[r2SCAN] Ca3PN (space group Pnma): unit cell volume = 416.8 Å³, number of atoms in the cell = 20
[PBE] Al2BP3 (space group #6): unit-cell volume = 210.9 Å³, number of formula units Z = 2
[PBEsol] Cu7Si (space group #225): unit cell volume (32 atoms) = 365.0 Å³
[r2SCAN] KF (space group Fm-3m): unit-cell volume (8 atoms) = 150.4 Å³, volume per atom = 18.80 Å³